Calculated properties

[r2SCAN with HSE06 band edges] tetragonal SrCuSeF [P4/nmm], selenium vacancy (V_{Se}), in the growth that favours it most (remark: further charges may be stable): formation energy with Fermi level at valence band top (charge +2) = 1.53 eV, formation energy with Fermi level at valence band top (charge 0) = 2.35 eV, formation energy with Fermi level at valence band top (charge -1) = 4.74 eV, formation energy with Fermi level at valence band top (charge -2) = 7.25 eV
[r2SCAN meta-GGA] NbCo2Zn [P4/mmm]: mean Bader basin volume (Nb) = 13.4 Å³, mean Bader basin volume (Co) = 13.4 Å³, mean Bader basin volume (Zn) = 12.4 Å³